| Formula | Symmetry | System | Theory | Remark | Result | experimental value |
|---|---|---|---|---|---|---|
| La2 Mn1 Ni3 Sb4 | P4̄m2, No. 115 | - | r2SCAN | - | La 5d contribution to N(EF) in states per eV per La atom 0.28; La 4f contribution to N(EF) in states per eV per La atom 0.077; Mn 3d contribution to N(EF) in states per eV per Mn atom 0.42; Ni 3d contribution to N(EF) in states per eV per Ni atom 0.41; Sb 5s contribution to N(EF) in states per eV per Sb atom 0.035; Sb 5p contribution to N(EF) in states per eV per Sb atom 0.19 | - |
| (101)-oriented chalcopyrite ZnSiSb₂ surface | - | - | r2SCAN+rVV10 | - | surface ionization potential (IP) 4.60 eV | - |
| As1 B4 In4 P2 Sb5 | Fmm2, No. 42 | - | PET-OMAD-S (machine-learned potential) | - | compression modulus 72 GPa | - |
| interface of AlAs with InAlP (43.75% In) grown on GaAs(001) | - | - | HSE06 + spin-orbit coupling | - | valence band offset Ev(AlAs) − Ev(In₀.₄₃₇₅Al₀.₅₆₂₅P) 0.263 eV; theoretical band gap Eg of AlAs 1.971 eV; theoretical band gap Eg of In₀.₄₃₇₅Al₀.₅₆₂₅P 2.177 eV | - |
| Ti (101̄0) [P6₃/mmc]/FeRh (100) [Pm3̄m] junction | - | - | r2SCAN+rVV10 | - | shortest film–substrate distance 2.46 angstrom | - |
| TiN (100) [Fm3̄m]/Ca₃PN (100) [Pm3̄m] junction | - | - | r2SCAN+rVV10 | this method failed a lab check: work of separation | ideal work of separation 1.18 J/m2 | - |
| Sn1 Sr1 Zn1 | P6₃/mmc, No. 194 | - | HSE06 + spin-orbit coupling | - | number density of carriers of each sign without doping at 300 K 8.9e+19 cm⁻³; number density of carriers of each sign without doping at 600 K 1.2e+20 cm⁻³; number density of carriers of each sign without doping at 900 K 1.7e+20 cm⁻³ | - |
| Cu1 Ni2 Pt1 | I4̄m2, No. 119 | - | r2SCAN | - | saturation magnetization 0.44 T; spin polarization P at the Fermi energy -59 % | - |
| Ba1 Cs4 F6 | R3̄c, No. 167 | - | r2SCAN | - | energy separation between the two highest valence bands 0.00 eV | - |
| Ba2CaCuNi2F14 | Cc | - | HSE06 | - | theoretical energy band gap 1.24 eV | - |
| ordered Ba₀.₇₅Ca₀.₂₅Mg | P4/mmm, No. 123 | - | r2SCAN | - | product of resistivity and electron mean free path along the least favourable axis 27.5 ×10⁻¹⁶ Ω m² | - |
| Na2SrCeF8 | I-4m2 | - | r2SCAN | - | theoretical smallest direct gap 3.03 eV | - |
| Ca2AuTaO6 | P21/m | - | r2SCAN | - | formation energy from the elements -2.54 eV atom⁻¹ | - |
| In4 O7 Rb2 | P3̄1m, No. 162 | - | r2SCAN + spin-orbit coupling | - | spin splitting of the valence band 0.00 meV; valence-band spin-splitting coefficient α 0.00 eV Å; spin-orbit-induced spin splitting in the conduction band 0.00 meV; linear spin-splitting coefficient of the conduction band 0.00 eV Å | - |
| TiS on an AlAs (001) substrate | - | - | r2SCAN | - | specific interfacial energy 0.79 J/m2 | - |
| Co3 Hf2 Sc2 | R3̄m, No. 166 | - | r2SCAN-L | - | density of states within about 0.4 eV of the Fermi energy 0.555 states/eV per atom | - |
| Er1 Nb6 Sn5 | R3̄m, No. 166 | - | r2SCAN | - | Bader volume averaged over Er sites 17.2 Å^3; Bader volume averaged over Nb sites 17.6 Å^3; Bader volume averaged over Sn sites 25.5 Å^3 | - |
| Ga1 Gd1 O3 | Pm3̄m, No. 221 | on the lattice of LaGaO3 | HSE06 | doubtful: the result may have an error that comes from the set-up or the analysis | absorption edge at α = 10 μm⁻¹ 5.831 eV; reflectivity at 589 nm 11.50 %; n at 589 nm 2.026; n at 193 nm 2.210; 193 nm extinction coefficient 0.346 | - |
| rutile TaO₂ | P4₂/mnm, No. 136 | - | r2SCAN | - | mass per unit volume 10.06 g/cc; mean nearest-neighbour distance 2.002 angstrom; length of lattice vector a 4.959 angstrom; length of lattice vector c 2.858 angstrom; average Ta-site bond length (6 nearest neighbors) 2.051 angstrom | density 10 g/cm³ (tetragonal, 298 K), a = 4.709, c = 3.065 Å (tetragonal) |
| CuGaSnSe4 | I-4 | - | an optimally tuned hybrid with spin-orbit coupling | - | theoretical energy band gap 1.54 eV | CuGaSnSe4 (tetragonal): band gap 1.42 eV |
| B1 Cr1 F6 In1 | P1, No. 1 | - | r2SCAN+U and HSE06 | signs depend on the cell's orientation | piezoelectric coefficient d21 1.9 pC/N; piezoelectric coefficient d22 5.3 pC/N; piezoelectric coefficient d23 -13.2 pC/N; piezoelectric coefficient d24 -5.2 pC/N; piezoelectric coefficient d25 7.8 pC/N; piezoelectric coefficient d26 -16.7 pC/N | - |
| Ag1 Ir1 O8 S2 | C2/m, No. 12 | - | r2SCAN | - | formation energy from the elements -1.08 eV atom⁻¹ | - |
| C₁₆H₂₂O₁₀Pb₂ | P1̄, No. 2 | - | r2SCAN+rVV10 | - | Pb 6s electron count per atom (filled states) 1.9; occupied Pb 6s band centre relative to the VBM -6.08 eV; Pb 6p electron count per atom (filled states) 0.9; occupied Pb 6p band centre relative to the VBM -3.90 eV; H 1s electron count per atom (filled states) 0.6; occupied H 1s band centre relative to the VBM -5.64 eV | - |
| AuCu₃ on a 3C-SiC (110) substrate | - | - | r2SCAN | - | specific interfacial energy 2.32 J/m2 | - |